{"formula": "NaCaRhH6", "sg": "F-43m", "xc": "HSE06", "theoretical least direct gap [eV]": 4.75}
{"formula": "Cu₂BiLaO₂Se₂", "sg": "P4mm, No. 99", "xc": "r2SCAN", "theoretical least direct gap [eV]": 0.48, "theoretical band gap with spin-orbit coupling [eV]": 0.22}
{"formula": "NdK₃Sb₂O₆", "sg": "P3̄m1, No. 164", "xc": "HSE06", "remark": "4f levels left out", "theoretical least direct gap [eV]": 4.35}
{"formula": "MoNbAlO₇", "sg": "P2₁3, No. 198", "xc": "HSE06+D3", "theoretical least direct gap [eV]": 5.16, "density [g/cm³]": 3.26}
{"formula": "potassium neodymium tetraphosphate", "sg": "C2/c, No. 15", "xc": "HSE06", "remark": "4f levels left out", "theoretical least direct gap [eV]": 7.43}
{"formula": "In₂SmKI₆", "sg": "R3, No. 146", "xc": "HSE06", "remark": "4f levels left out", "theoretical least direct gap [eV]": 3.16, "theoretical band gap with spin-orbit coupling [eV]": 3.01, "theoretical least direct gap with spin-orbit coupling [eV]": 3.08}
{"formula": "Au₃KRb₂Sb₂", "sg": "R3̄m, No. 166", "xc": "HSE06", "theoretical least direct gap [eV]": 1.71, "theoretical band gap with spin-orbit coupling [eV]": 1.46, "theoretical least direct gap with spin-orbit coupling [eV]": 1.59}
{"formula": "C4H4N2O10V4Zn", "sg": "Cmcm", "xc": "HSE06", "theoretical least direct gap [eV]": 1.67}
{"formula": "LaAuN", "sg": "I4/mmm", "xc": "HSE06", "theoretical least direct gap [eV]": 0.63, "theoretical band gap with spin-orbit coupling [eV]": 0.49, "theoretical least direct gap with spin-orbit coupling [eV]": 0.57}
{"formula": "stibnite Sb2S3", "sg": "Pnma", "case": "on the r2SCAN+rVV10 structure", "xc": "TASK", "theoretical least direct gap [eV]": 2.10, "observed": "smallest direct gap = 1.72 eV (single crystal, direct, optical absorption)"}
{"formula": "caesium carbonate", "sg": "P2₁/c, No. 14", "xc": "HSE06", "theoretical least direct gap [eV]": 5.10, "theoretical band gap with spin-orbit coupling [eV]": 5.08}
{"formula": "BiTeSe", "sg": "C2/m, No. 12", "xc": "HSE06", "theoretical least direct gap [eV]": 0.58, "theoretical band gap with spin-orbit coupling [eV]": 0.00}